Computed values

amorphous W54Ta38Ir8 by r²SCAN (remark: a learned potential made the glass; some cells are partly ordered) => ρ (Kubo-Greenwood, 300 K) 150 μΩ·cm